First-principles data

Task: estimate the DFT (r2SCAN) result for TaPd5Pt6 [Immm, no. 71].
Answer: DOS(E_F) (with SOC) 1.06 per eV per atom

Q: What does DFT (r2SCAN) give for Cu2AgAu [P4/mmm, no. 123]?
A: The DOS(E_F) (with SOC) is 0.28 per eV per atom.

Q: What does DFT (r2SCAN) give for Hf3Zr6N [Cmc21, no. 36]?
A: The DOS(E_F) (with SOC) is 0.67 per eV per atom and the cohesive energy E_c including the spin-orbit interaction is 6.05 eV atom⁻¹.

Task: estimate the DFT (r2SCAN) result for HfZr3Ag2 [P4mm, no. 99].
Answer: DOS(E_F) (with SOC) 0.47 per eV per atom

Task: estimate the DFT (r2SCAN) result for Cu5Au6Ga [P2/m, no. 10].
Answer: DOS(E_F) (with SOC) 0.29 per eV per atom

Q: What does DFT (r2SCAN) give for V3Te4 [C2/m, no. 12]?
A: The DOS(E_F) (with SOC) is 0.60 per eV per atom.

Task: estimate the DFT (r2SCAN) result for MgTaPd6 [P4/mmm, no. 123].
Answer: DOS(E_F) (with SOC) 0.30 per eV per atom

Task: estimate the DFT (r2SCAN) result for Ta4Nb3Co6 [R-3m].
Answer: DOS(E_F) (with SOC) 0.88 per eV per atom and cohesive energy E_c including the spin-orbit interaction 6.04 eV atom⁻¹

Q: What does r²SCAN+rVV10 give for La4BiNS2 [Cmcm, no. 63]?
A: The DOS(E_F) (with SOC) is 0.46 per eV per atom.

Q: What does DFT (r2SCAN) give for Ni3Sn2As2 [R-3m, no. 166]?
A: The DOS(E_F) (with SOC) is 0.63 per eV per atom.

Q: What does r²SCAN+rVV10 give for anti-Th3P4-type Nd4Bi3 (remark: 4f levels left out)?
A: The DOS(E_F) (with SOC) is 0.83 per eV per atom.

Q: What does r²SCAN+rVV10 give for Ca3RhBi2 [Pnma, no. 62]?
A: The DOS(E_F) (with SOC) is 0.40 per eV per atom.